When black P is calculated with r2SCAN + SOC (remark: The undoped crystal's own electrons and holes change the coefficient by 10 μV/K or more up to 10¹⁹ per cm³ at 300 K, up to 10¹⁹ at 600 K and up to 10²⁰ at 900 K, and the second set's often at heavier doping and lower temperature too. Those values, of which some even have their sign reversed, hang on the gap, and on giving electrons and holes the same relaxation time. r2SCAN can close a real gap. HSE06 gives these bands a gap of 0.41 eV), the intrinsic electrical conductivity divided by the relaxation time at 300 K is 0.92 ×10¹⁸ per Ω m s, the intrinsic electrical conductivity divided by the relaxation time at 600 K is 2.3 ×10¹⁸ per Ω m s and the intrinsic electrical conductivity divided by the relaxation time at 900 K is 4.5 ×10¹⁸ per Ω m s.

When C12H14O2 (space group P-1) is calculated with r2SCAN+rVV10, the hole effective mass mh* at 2° from [100] is 2.1 mₑ and the m*h (12° off [01−1]) is 23 mₑ.

We ran r2SCAN+U on tokyoite (Ba2MnV2O8(OH)) and found that its energy above hull (E_hull) is 0.0 meV per atom and its ρ is 4.66 g/cm^3.

When MoRh6Si (space group P4/mmm) is calculated with PET-OMAD-S (machine-learned potential), the formation energy per atom is -0.38 eV atom⁻¹.

We ran LDA on Ga3B3As4P2 (space group P3m1) (remark: doubtful: the gap is so narrow that the bands may be inverted) and found that its directional harmonic mean hole mass ⟨1/mh*⟩⁻¹ is 0.235 mₑ.

We ran MACE-MPA-0 (machine-learned potential) on Nb2WSi2 (space group P4/mbm) and found that its G_VRH is 115.0 GPa, its Young's modulus (Voigt–Reuss–Hill average) is 297.7 GPa, its elastic constant C11 is 404.3 GPa, its elastic constant C12 is 189.0 GPa, its elastic constant C13 is 181.4 GPa and its elastic constant C33 is 288.5 GPa.

When Mg2Pd3Sn (space group Cmmm) is calculated with HSE06, the theoretical band-gap energy is 0.00 eV.

We ran HSE06 on a Ge vacancy in Sr3GeO5 (space group P4/ncc) (remark: further charges may be stable) and found that its E(0/+2) - E_VBM is 0.65 eV, its E_CBM - E(0/+2) is 3.97 eV, its E(−2/0) - E_VBM is 2.06 eV, its E_CBM - E(−2/0) is 2.57 eV, its E(−4/−2) - E_VBM is 2.64 eV and its E_CBM - E(−4/−2) is 1.98 eV.

We ran r2SCAN+rVV10 on a-Sb41Te59 (at.%) (remark: a learned potential made the glass; its conductivities tend to be high) and found that its glass-limit thermal conductivity at 300 K from Cahill's formula is 0.23 W m⁻¹ K⁻¹, its high-temperature limit of the Cahill-Pohl minimum thermal conductivity is 0.23 W m⁻¹ K⁻¹, its longitudinal sound velocity is 2.16 km/s and its transverse sound speed cT is 1.15 km/s.

We ran r2SCAN on rock-salt YN and found that its bulk modulus B0 is 170 GPa.

When CaGd2Al4SiO12 (space group I4_1/acd) is calculated with an estimate of Ce³⁺'s light (r2SCAN+U ΔSCF and a learned potential's force constants, scaled to measurement), the estimated Ce³⁺ 5d–4f photoluminescence (PL) energy is 2.39 eV.

We ran r2SCAN on crystalline Pt3Mo on amorphous Al2O3 with 4.5 O/nm² between them (remark: a learned potential made the glass) and found that its metal work function after separation from the dielectric is 6.005 eV and its unrelaxed work of separation is 2.101 J m⁻².

When LaFeSi2 (space group Cmcm) is calculated with r2SCAN, the maximum atomic magnetic moment μ_max is 2.30 μB, the μ_0M_s is 0.00 T, the magnitude of the spin polarization at the Fermi level is 0.00 % and the energetic preference for ferromagnetism over the lowest-lying alternative ordering is -23 meV per magnetic atom.

We ran r2SCAN on LuScO3 (space group P6_3cm) and found that its Fröhlich polaron coupling constant for holes is 5.09, its Eb (hole polaron) is 399 meV and its average ħω_LO is 73 meV.

We ran r2SCAN on NaLiOsCl6 (space group P-31c) and found that its nearest-neighbour Os–Cl distance is 2.34 Å, its nearest-neighbour Li–Cl distance is 2.54 Å and its nearest-neighbour Na–Cl distance is 2.81 Å.

We ran r2SCAN+U on KNiGa2(PO4)3·2H2O (space group C2/c) (at 300 K) and found that its frequency ω at which the normalized cumulative κL reaches 90% is 231 cm^-1.

When the BN (0001) (P6_3/mmc)/TiS3 (001) (P2_1/m) heterojunction is calculated with r2SCAN+rVV10 with HSE06 band edges, the band offset VBM(BN) − VBM(TiS3) is -1.17 eV and the band offset CBM(BN) − CBM(TiS3) is 3.26 eV.

When LiH2AsO4 (space group Pna2_1) is calculated with r2SCAN (remark: signs depend on the cell's orientation), the SHG coefficient d33 is 0.98 pm/V, the SHG coefficient d31 is -0.25 pm/V and the SHG coefficient d32 is -0.01 pm/V.

We ran r2SCAN on Sc4Pd3 (space group R-3m) and found that its mean Bader effective charge QB of Sc is 1.52 e and its mean Bader effective charge QB of Pd is -2.03 e.

We ran r2SCAN+U on KPbNpCl6 (space group P-31c) and found that its energy above hull (E_hull) is 52 meV per atom and its ρ is 3.73 g/cm^3.

When a BaMg2FeH8(10-10) slab (space group P-3m1) (11.7 Å film) is calculated with PBEsol, the theoretical band-gap energy is 1.33 eV.

When Ba2SrCaS4 (space group P2/m) (at 600 K) is calculated with r2SCAN+rVV10, the lattice thermal conductivity along the a axis within a single 100 nm grain is 1.5 W m⁻¹ K⁻¹, the intragranular κ_lat along the b axis (grain size 100 nm) is 1.7 W m⁻¹ K⁻¹ and the κL ∥ c (within one 100 nm grain) is 1.4 W m⁻¹ K⁻¹.

When Cs4Mg3Br4Cl6 (space group Cmce) (temperature: 300) is calculated with Boltzmann equation in PET-MAD, on a structure that the potential relaxed and DFT didn't, the MLIP-BTE ⟨κ_lat⟩ at 300 K is 0.36 W m⁻¹ K⁻¹, the κL along the highest-κL direction (BTE, MLIP, 300 K) is 0.46 W m⁻¹ K⁻¹, the lowest principal lattice thermal conductivity (LTC) at 300 K from a phonon BTE calculation with a machine learning potential (MLP) is 0.24 W m⁻¹ K⁻¹, the MLIP-based Boltzmann-transport lattice thermal conductivity anisotropy (highest/lowest direction) at 300 K is 1.91, the average lattice thermal conductivity without isotope scattering at 300 K from the Boltzmann transport equation with a machine-learned interatomic potential is 0.36 W m⁻¹ K⁻¹ and the mean ratio of phonon linewidth to phonon frequency at 300 K from the Boltzmann equation with MLIP force constants is 7.61 %.

We ran r2SCAN on Mg2AlSn (space group I4/mmm) and found that its CIELAB lightness is 90, its CIELAB a* is 2, its CIELAB b* is 0.00 and its C* (CIELAB color) is 2.